ThCr2Si2-type TbIr2Si2 was studied in DFT (r2SCAN), where its superconducting transition temperature for μ* = 0.10 without 4f moments equals 0.37 K and its superconducting transition temperature for μ* = 0.16 without 4f moments equals 0.00 K.

TbOsGa3 (space group Pm-3m) was studied in DFT (r2SCAN), where its superconducting transition temperature for μ* = 0.10 without 4f moments equals 1.9 K and its superconducting transition temperature for μ* = 0.16 without 4f moments equals 0.61 K.